First-principles data

We ran r²SCAN+U on GaAl₃O₆ (#150) and found that its total spin moment is 0.00 μB per formula unit. We ran r2SCAN on TlY₄S₃ (#194) and found that its total spin moment is 0.00 μB per formula unit. We ran r2SCAN on K₇SbS₆ (#146) and found that its total spin moment is 0.00 μB per formula unit. When V₂CoNi₂Si₄ (#156) is calculated with PBEsol (remark: another spin order may be lower), the total spin moment is 1.40 μB per formula unit. When LaY2Ni9 (R-3m) is calculated with r2SCAN, the total spin moment is 1.65 μB per formula unit. We ran rev-vdW-DF2 on NaBa₂O (#67) and found that its total spin moment is 0.00 μB per formula unit. When Fe2NiP (I-4) is calculated with r2SCAN, the total spin moment is 4.80 μB per formula unit. When ScNiO₃ (#146) is calculated with revTPSS (remark: doubtful: the cells may be in different spin or electronic states, so their differences needn't come from the stated change), the total spin moment is 1.0 μB per formula unit.